crystal & symmetry & system & method & remark & result \\
\hline
Os/AlSb (001) interface & - & - & r2SCAN with HSE06 band edges & this method failed a lab check: a barrier's change between two contacts on one III–V crystal; this method failed a lab check: a barrier's change between two nitrides or other such compounds on Si or Ge & electron barrier 0.821 eV; hole barrier 0.750 eV \\
tetragonal CdSiAs$_2$ (110)/tetragonal AgInS$_2$ (110) & - & - & hybrid DFT (HSE06) & not checked against measurements & valence offset (film less substrate) 0.72 eV; conduction offset (film less substrate) 0.73 eV \\
Mg$_4$MnS$_5$ & I-4, tetragonal & - & r2SCAN+rVV10 & - & volume 22.3 Å³/atom \\
SrCaAuSb & F-43m, cubic & +1.5% uniaxial strain parallel to [100] & DFT-LDA & - & volume 26.4 Å³/atom \\
pyrite-type GeN2 & Pa-3 & N vacancy & DD-RSH-CAM & - & transition level above valence band (-1/-3) 3.07 eV; transition level below conduction band (-1/-3) 1.03 eV \\
IrPtCuGa & F-43m, cubic & 193Ir Mössbauer spectrum & DFT (r2SCAN) & - & isomer shift against Ir metal (Ir) -1.38 mm/s; quadrupole splitting (Ir) 0.00 mm/s \\
ordered Mg$_{0.5}$Cd$_{0.5}$Te (110) surface & Pmn2$_1$, orthorhombic & MgCdTe$_2$-terminated, with MgCdTe$_2$ beneath & r2SCAN+rVV10 & - & outer atoms move out from slab middle (Te) 0.23 Å; outer atoms move out from slab middle (Cd) -0.68 Å; outer atoms move out from slab middle (Mg) -0.68 Å \\
Co5Al2 & R-3m & - & PBEsol+DMFT & - & largest lasting moment of a d shell in the paramagnet 1.421 μB; largest instantaneous moment of a d shell 1.788 μB; mass enhancement of the quasiparticles 3.296 \\
Mg$_2$GaAl$_3$O$_8$ & R3m, rhombohedral & (10-10) biaxial strain, ε = +2.4% & DFT (r2SCAN) & - & volume 9.9 Å³/atom \\
c-Hf$_3$N$_4$ & - & - & vdW-DF2 & - & formation energy -1.53 eV/atom \\
RbPbMoF$_6$ & Imma, orthorhombic & - & r2SCAN+U & - & nearest neighbours (Mo–F) 2.05 Å; nearest neighbours (Pb–F) 2.40 Å; nearest neighbours (Rb–F) 3.04 Å \\
La$_6$As$_4$P & Cmcm, orthorhombic & - & r2SCAN+rVV10 & - & volume 30.0 Å³/atom \\
Nb4Mn6SiGe & P-3m1 & - & DFT-LDA & - & magnetic moment 0.44 μB/atom \\
paracostibite (CoSbS) & - & V$_{\mathrm{Co}}$ defect & r2SCAN with HSE06 band edges & further charges may be stable & unpaired electrons (charge 0) 1; unpaired electrons (charge -1) 0.00 \\
Ba$_2$ZnP$_2$ & Cmc2$_1$, orthorhombic & - & r2SCAN and r2SCAN+rVV10 & - & static dielectric constant 17.2 \\
TiV(PO4)3 & R3c & - & DFT (r2SCAN) & - & strongest infrared line 868 cm-1; strongest infrared line's intensity 7137 km/mol; total infrared intensity 37454 km/mol; highest polar longitudinal frequency 1266 cm-1 \\